When Mg$_{2}$Cd$_{4}$S$_{4}$TeSe [Cm] is calculated with hybrid DFT (HSE06), the mean Cd–neighbor distance (4 nearest neighbors) is 2.608 Å.